Simulation summary

Cr₈N (P4₂/mnm, #136) by r2SCAN meta-GGA -> 3d-projected electron count per Cr site in the occupied bands 5.0, occupied Cr 3d band center relative to the Fermi level -2.68 eV, 2p-projected electron count per N site in the occupied bands 4.2, occupied N 2p band center relative to the Fermi level -6.58 eV
Al₂AuBaSi (I4mm, #107) by r2SCAN meta-GGA -> 3p-projected electron count per Si site in the occupied bands 3.3, occupied Si 3p band center relative to the Fermi level -2.90 eV
C16H12FeN8 (C2/c) by r2SCAN+rVV10 -> 3d-projected electron count per Fe site in the occupied bands 6.5, normalized first moment of the occupied Fe 3d projected density of states about the VBM -1.17 eV, 2p-projected electron count per C site in the occupied bands 2.5, normalized first moment of the occupied C 2p projected density of states about the VBM -5.95 eV, 2p-projected electron count per N site in the occupied bands 3.4, normalized first moment of the occupied N 2p projected density of states about the VBM -5.24 eV
Cs5TlI6 (C2/m) by r2SCAN+rVV10 -> 5p-projected electron count per Cs site in the occupied bands 6.0, normalized first moment of the occupied Cs 5p projected density of states about the VBM -7.18 eV, 6s-projected electron count per Tl site in the occupied bands 2.0, normalized first moment of the occupied Tl 6s projected density of states about the VBM -3.60 eV, 6p-projected electron count per Tl site in the occupied bands 0.9, 5p-projected electron count per I site in the occupied bands 5.7
GaBa₂Si (Amm2, #38) by r2SCAN meta-GGA -> 3p-projected electron count per Si site in the occupied bands 3.6, occupied Si 3p band center relative to the Fermi level -1.67 eV
NbLaO₄ (P2/c, #13) by r2SCAN meta-GGA -> 5d-projected electron count per La site in the occupied bands 1.1, normalized first moment of the occupied La 5d projected density of states about the VBM -2.66 eV, 4f-projected electron count per La site in the occupied bands 0.2, normalized first moment of the occupied La 4f projected density of states about the VBM -1.67 eV, 4d-projected electron count per Nb site in the occupied bands 2.5, normalized first moment of the occupied Nb 4d projected density of states about the VBM -3.31 eV
AlGa₂PdSc₃Ge₂ (Amm2, #38) by r2SCAN meta-GGA -> 4p-projected electron count per Ge site in the occupied bands 3.1, occupied Ge 4p band center relative to the Fermi level -3.58 eV
PdAu2Zn2 (R-3m) by r2SCAN meta-GGA -> 4d-projected electron count per Pd site in the occupied bands 9.6, occupied Pd 4d band center relative to the Fermi level -2.94 eV, 5d-projected electron count per Au site in the occupied bands 9.8, occupied Au 5d band center relative to the Fermi level -4.92 eV, 3d-projected electron count per Zn site in the occupied bands 10, occupied Zn 3d band center relative to the Fermi level -7.64 eV
GaGd (Cmcm, #63) by r2SCAN meta-GGA -> 4p-projected electron count per Ga site in the occupied bands 2.3, occupied Ga 4p band center relative to the Fermi level -1.73 eV
Cu₂Nb (P6/mmm, #191) by r2SCAN meta-GGA -> 4d-projected electron count per Nb site in the occupied bands 4.6, occupied Nb 4d band center relative to the Fermi level -2.70 eV, 3d-projected electron count per Cu site in the occupied bands 9.7, occupied Cu 3d band center relative to the Fermi level -3.67 eV
PaSe₂S (P2₁/m, #11) by r2SCAN+rVV10 -> 6d-projected electron count per Pa site in the occupied bands 2.7, 5f-projected electron count per Pa site in the occupied bands 1.6, occupied Pa 5f band center relative to the Fermi level -2.14 eV, 4p-projected electron count per Se site in the occupied bands 4.1, occupied Se 4p band center relative to the Fermi level -3.09 eV, 3p-projected electron count per S site in the occupied bands 4.3
C₉H₁₄N₂O₆ (P2₁, #4) by r2SCAN+rVV10 -> 2p-projected electron count per N site in the occupied bands 3.3, normalized first moment of the occupied N 2p projected density of states about the VBM -6.02 eV
La₁₅Ge₉O (P6₃mc, #186) by r2SCAN meta-GGA -> 4p-projected electron count per Ge site in the occupied bands 3.0, occupied Ge 4p band center relative to the Fermi level -1.69 eV, 2p-projected electron count per O site in the occupied bands 4.8, occupied O 2p band center relative to the Fermi level -5.01 eV
YLiP₄O₁₂ (C2/c, #15) by r2SCAN meta-GGA -> 4d-projected electron count per Y site in the occupied bands 1.1, normalized first moment of the occupied Y 4d projected density of states about the VBM -3.20 eV, 3p-projected electron count per P site in the occupied bands 1.1, normalized first moment of the occupied P 3p projected density of states about the VBM -5.42 eV, 2p-projected electron count per O site in the occupied bands 5.0, normalized first moment of the occupied O 2p projected density of states about the VBM -2.56 eV
Ni₂O₇S (Pmn2₁, #31) by r2SCAN+U -> 3d-projected electron count per Ni site in the occupied bands 8.2, normalized first moment of the occupied Ni 3d projected density of states about the VBM -3.25 eV, 3p-projected electron count per S site in the occupied bands 1.2, normalized first moment of the occupied S 3p projected density of states about the VBM -6.55 eV, 2p-projected electron count per O site in the occupied bands 4.7, normalized first moment of the occupied O 2p projected density of states about the VBM -3.75 eV
Na3Bi(BO3)(PO4) (P21/m) by r2SCAN meta-GGA -> 6s-projected electron count per Bi site in the occupied bands 1.8, normalized first moment of the occupied Bi 6s projected density of states about the VBM -8.07 eV, 6p-projected electron count per Bi site in the occupied bands 1.3, normalized first moment of the occupied Bi 6p projected density of states about the VBM -3.90 eV, 2p-projected electron count per B site in the occupied bands 1.1, normalized first moment of the occupied B 2p projected density of states about the VBM -3.77 eV
SnNi₂Sc (P6₃/mmc, #194) by r2SCAN meta-GGA -> 5p-projected electron count per Sn site in the occupied bands 3.3, occupied Sn 5p band center relative to the Fermi level -3.62 eV
SnNi₆Ta (P4/mmm, #123) by r2SCAN meta-GGA -> 5p-projected electron count per Sn site in the occupied bands 3.1, occupied Sn 5p band center relative to the Fermi level -4.78 eV
C₁₇H₁₄O₃S (P1̄, #2) by r2SCAN+rVV10 -> 2p-projected electron count per C site in the occupied bands 2.9, normalized first moment of the occupied C 2p projected density of states about the VBM -4.81 eV, 1s-projected electron count per H site in the occupied bands 0.7, normalized first moment of the occupied H 1s projected density of states about the VBM -5.72 eV, 2p-projected electron count per O site in the occupied bands 4.7, normalized first moment of the occupied O 2p projected density of states about the VBM -4.39 eV
Zn₂CuRuBa₄ (P6̄m2, #187) by r2SCAN+rVV10 -> 3d-projected electron count per Zn site in the occupied bands 10, occupied Zn 3d band center relative to the Fermi level -7.18 eV
PaO₂HSe (P2₁/m, #11) by r2SCAN meta-GGA -> 1s-projected electron count per H site in the occupied bands 0.3, normalized first moment of the occupied H 1s projected density of states about the VBM -8.10 eV, 4p-projected electron count per Se site in the occupied bands 4.3, normalized first moment of the occupied Se 4p projected density of states about the VBM -2.35 eV
SnRbCsTeSe₂ (C2/m, #12) by r2SCAN+rVV10 -> 5p-projected electron count per Cs site in the occupied bands 6.0, normalized first moment of the occupied Cs 5p projected density of states about the VBM -7.89 eV, 4p-projected electron count per Rb site in the occupied bands 6.0, normalized first moment of the occupied Rb 4p projected density of states about the VBM -10.56 eV, 5s-projected electron count per Sn site in the occupied bands 1.3, normalized first moment of the occupied Sn 5s projected density of states about the VBM -7.62 eV
Co₂Ti₃NbP₆O₂₄ (R3, #146) by r2SCAN+U -> 3d-projected electron count per Co site in the occupied bands 7.4, normalized first moment of the occupied Co 3d projected density of states about the VBM -3.10 eV, 3d-projected electron count per Ti site in the occupied bands 2.0, normalized first moment of the occupied Ti 3d projected density of states about the VBM -4.74 eV, 4d-projected electron count per Nb site in the occupied bands 2.7, normalized first moment of the occupied Nb 4d projected density of states about the VBM -6.80 eV
Pu₂GdH₈ (Immm, #71) by r2SCAN meta-GGA -> 5f-projected electron count per Pu site in the occupied bands 5.5, occupied Pu 5f band center relative to the Fermi level -1.24 eV, 1s-projected electron count per H site in the occupied bands 1.0, occupied H 1s band center relative to the Fermi level -5.01 eV